Computed values

Cs$_{2}$PoBr$_{6}$ [Fm$\bar{3}$m]
functional: r2SCANh
formation enthalpy: -1.34 eV/atom

TaRhAl$_{2}$ [P4/mmm]
functional: r2SCAN
formation enthalpy: -0.51 eV/atom